orthorhombic CuMgVO4 (Cmcm, orthorhombic), Mg_{V} defect / r2SCAN with HSE06 band edges (remark: further charges may be stable) / Franck-Condon shift dFC for capture of a hole by a center of charge -2: 0.25 eV / mean phonon energy ħω for hole capture at q = -2: 48 meV / lower-bound Huang-Rhys factor for capture of a hole by the defect with charge -2: 5.2